PBEsol run on HgMgS2 (P3m1, trigonal) finished: cell volume = 96.01 Å³, number of formula units Z = 1, volume per atom = 24.00 Å³
PET-OMat-S (machine-learned potential) run on Al3Ga2Sb3As2 (R3m) finished: unit cell volume (hexagonal axes) = 825.9 Å³, number of formula units Z = 3
r2SCAN run on antifluorite magnesium stannide (Fm-3m, cubic) finished: conventional cell volume (Z = 4) = 309.1 Å³, volume per atom = 25.76 Å³
MACE-MPA-0 (machine-learned potential) run on K3ScNb2O8 (P-3m1) finished: unit cell volume = 242.2 Å³, number of formula units Z = 1, volume per atom = 17.30 Å³
rev-vdW-DF2 run on V2GaC (R3m, rhombohedral) finished: volume of the conventional unit cell (hexagonal axes) = 141.8 Å³, number of atoms in the cell = 12
PBE+U run on Sr4Mg3CoF16 (Cm, monoclinic) finished: volume of the unit cell (48 atoms) = 673.4 Å³, volume per atom = 14.03 Å³
PBE run on KAgSe (P4/nmm, tetragonal) finished: unit cell volume (6 atoms) = 161.4 Å³
HSE06 run on ScGa2N3 (Cmc21, orthorhombic) finished: volume of the unit cell = 294.2 Å³, number of formula units Z = 4, volume per atom = 12.26 Å³